compound & symmetry & functional & result \\
\hline
rhombohedral BiMg$_2$AlO$_6$ & R3 & r2SCAN & unit cell volume (hexagonal axes) 317.7 Å³; number of atoms in the cell 30 \\
trigonal ScAgS$_2$ & P3m1 & PET-OMat-S (machine-learned potential) & unit cell volume 84.58 Å³; number of atoms in the cell 4 \\
monoclinic N$_4$S$_5$ & P2$_1$ & rVV10 & unit cell volume 350.1 Å³; number of formula units Z 2; volume per atom 19.45 Å³ \\
low quartz (silica) & - & PBE & cell volume 120.1 Å³; number of formula units Z 3 \\
Ta4AlGeC2 & P-6m2 & r2SCAN & conventional cell volume 113.7 Å³; number of formula units Z 1; volume per atom 14.21 Å³ \\
Hf4ZrAg5 & P4/mmm & vdW-DF3-opt1 & conventional cell volume (10 atoms) 188.2 Å³ \\
tetragonal Li$_4$CuZnSi$_2$ & P$\bar{4}$m2 & PBEsol & volume of the unit cell (Z = 1) 100.7 Å³; volume per atom 12.59 Å³ \\
trigonal ordered Sc$_{0.5}$In$_{0.5}$N & P3m1 & r2SCAN & conventional cell volume 59.62 Å³; number of atoms in the cell 4 \\
tetragonal Cr$_2$Ni$_3$ & I4/mmm & PBEsol & unit cell volume (Z = 2) 105.7 Å³ \\
tetragonal Na$_4$Ta$_2$NbBiO$_{12}$ & I4/mmm & MACE-MPA-0 (machine-learned potential) & cell volume V 529.6 Å³; number of formula units Z 2 \\
orthorhombic IrOI$_2$ & Immm & r²SCAN+D3(BJ) & unit cell volume (8 atoms) 196.5 Å³ \\
Mo2S2SeTe & P3m1 & LDA & unit cell volume (6 atoms) 114.6 Å³; volume per atom 19.11 Å³ \\
tetragonal BaAgGe$_3$ & I4mm & MACE-MPA-0 (machine-learned potential) & unit-cell volume (10 atoms) 238.2 Å³ \\
SrLaAg2Bi2 & P-3m1 & HSE06 & cell volume V (Z = 1) 176.8 Å³ \\
cubic CuNi$_4$FeS$_8$ & F$\bar{4}$3m & PBEsol & unit cell volume 812.2 Å³; number of atoms in the cell 56 \\
graţianite (Bi$_2$MnS$_4$) & - & r2SCAN & cell volume 672.3 Å³; number of formula units Z 4; volume per atom 24.01 Å³ \\
orthorhombic ordered Mg$_{0.4}$Cd$_{0.2}$Hg$_{0.4}$Te & C222$_1$ & r2SCAN & unit cell volume (40 atoms) 1390 Å³; volume per atom 34.74 Å³ \\
orthorhombic Sc$_4$GeTe$_3$ & Cmmm & PBEsol & unit-cell volume 375.8 Å³; number of atoms in the cell 16 \\
hexagonal ZrScInC & P$\bar{6}$m2 & r2SCAN & unit cell volume 147.9 Å³; number of formula units Z 2 \\
wurtzite cadmium sulfide & - & PET-MAD (a learned potential that was trained on r²SCAN), at its own relaxed structure and not DFT's & unit cell volume 101.4 Å³; number of atoms in the cell 4 \\
triclinic Sr$_3$Al$_3$N$_5$ & P$\bar{1}$ & r2SCAN & unit cell volume 322.3 Å³; number of formula units Z 2 \\
tetragonal CaCu$_2$GaAl & P4/nmm & r2SCAN & conventional cell volume (10 atoms) 176.7 Å³ \\
NiPd2Ag & P4/mmm & r2SCAN & unit cell volume (4 atoms) 58.00 Å³; volume per atom 14.50 Å³ \\
ZnGeMoO6 & P42nm & HSE06 & volume of the unit cell (Z = 2) 186.7 Å³ \\
orthorhombic NaCl·H$_2$O & Pmma & rev-vdW-DF2 & volume of the unit cell 141.6 Å³; number of formula units Z 2 \\
rhombohedral CaMoF$_6$ & R$\bar{3}$ & r²SCAN+U & volume of the conventional unit cell (hexagonal axes, 24 atoms) 391.2 Å³ \\
monoclinic La$_3$GeI$_5$ & P2$_1$/m & HSE06+D3 & volume of the conventional unit cell (Z = 2) 683.8 Å³; volume per atom 37.99 Å³ \\
alunite (KAl$_3$(SO$_4$)$_2$(OH)$_6$) & - & PBE0 & unit cell volume (hexagonal axes, Z = 3) 743.3 Å³ \\
rhombohedral Sr$_2$Ir$_3$Cu & R$\bar{3}$m & SG4 & cell volume (hexagonal axes, Z = 3) 330.5 Å³ \\
BeCrO4 & I-4 & r²SCAN+U & volume of the conventional unit cell 177.7 Å³; number of formula units Z 2 \\
tetragonal MgRh$_2$NiC & P4/mmm & r2SCAN & unit-cell volume (5 atoms) 61.56 Å³ \\
LiSrP & P63/mmc & r2SCAN & volume of the unit cell 133.3 Å³; number of formula units Z 2 \\